- BaSrZrTaO6 (space group P42/mmc, #131): DFT-PBEsol cell volume 275.5 Å³, number of formula units Z 2
- xenon (Xe) (space group P63/mmc, #194): r2SCAN+rVV10 cell volume 114.7 Å³, number of atoms in the cell 2
- MnCuBe4 (space group F-43m, #216): DFT-PBE cell volume (24 atoms) 222.2 Å³
- InAl2NAs2 (space group Immm, #71): DFT-PBEsol cell volume (12 atoms) 189.2 Å³